First-principles data

| formula | symmetry | system | functional | remark | energy per atom referenced to the CsCl-type structure [meV/atom] |
|---|---|---|---|---|---|
| BiTi | P63/mmc | P63/mmc before relaxation | LAK | doubtful: it includes the strain energy of another functional's geometry | -187.9 |